When marcasite iron ditelluride (FeTe2) is calculated with r2SCAN, the vib. entropy (50 K) is 7.2 J/(mol K), the vib. entropy (100 K) is 28.8 J/(mol K), the vib. entropy (200 K) is 67.8 J/(mol K), the vib. entropy (298 K) is 94.8 J/(mol K), the vib. entropy (600 K) is 145.5 J/(mol K) and the vib. entropy (1000 K) is 183.3 J/(mol K). As measured, it has a standard entropy of 100.3 J/(mol K) (298 K).

We ran r2SCAN on CoS3TlU (Cmcm) and found that its vib. entropy (50 K) is 46.8 J/(mol K), its vib. entropy (100 K) is 97.8 J/(mol K), its vib. entropy (200 K) is 177.6 J/(mol K), its vib. entropy (298 K) is 231.6 J/(mol K), its vib. entropy (600 K) is 332.4 J/(mol K) and its vib. entropy (1000 K) is 408.0 J/(mol K).